Calculated properties

At the r2SCAN meta-GGA level, BaAgAuTe2 [Cmme] shows a unit cell volume of 611.0 Å³ and a number of atoms in the cell of 20.
At the r2SCAN meta-GGA level, rhombohedral Nb-V-Mo compound Nb2V3Mo2 [No. 166] shows a unit cell volume (hexagonal axes) of 320.2 Å³ and a number of formula units Z of 3.